Compound & Symmetry & Case & Method & Result \\
\hline
tetragonal Ca$_2$RhIr$_3$Si$_4$ & P$\bar{4}$m2 & - & r²SCAN & first-neighbor distance r(Ir–Si) 2.40 angstrom; first-neighbor distance r(Rh–Si) 2.40 angstrom; first-neighbor distance r(Ca–Ir) 3.14 angstrom \\
hexagonal MgAu$_2$Ga & P6$_3$/mmc & +1.5% biaxial strain in the (11-20) plane, other dimensions held & GGA-PBEsol & calculated bandgap 0.00 eV \\
tetragonal Sc$_5$Ga$_2$Sb & I4/mcm & - & r²SCAN & density of states at the Fermi level with spin-orbit coupling 0.83 per eV per atom \\
Li5Mn2CrO8 & C2/m & - & r²SCAN+U & conduction-band effective mass 3.90 mₑ \\